| formula | symmetry | case | theory | remark | result |
|---|---|---|---|---|---|
| rhombohedral AlF₃ | - | +3% biaxial strain parallel to (0001), zero out-of-plane strain | PET-OMat-S (machine-learned potential) | doubtful | strain energy per atom 3.060 meV atom⁻¹; mean in-plane stress σ∥ (positive = tensile) 2.692 GPa |
| zinc blende CdTe | F-43m | +1.5% biaxial strain parallel to (001), zero out-of-plane strain | PET-OMat-S (machine-learned potential) | - | strain energy per atom 3.650 meV atom⁻¹; mean in-plane stress σ∥ (positive = tensile) 1.039 GPa |
| monoclinic ordered YTa₀.₅Nb₀.₅O₄ | C2 | -1.2% uniaxial strain parallel to [100] | DFT-PBEsol | - | strain energy per atom 1.161 meV atom⁻¹; longitudinal stress in uniaxial tension (+) or compression (−) -2.433 GPa |
| tetragonal SnTiPb₂O₆ | P4mm | +3.6% biaxial strain parallel to (110), zero out-of-plane strain | DFT-PBEsol | doubtful | strain energy per atom 26.57 meV atom⁻¹ |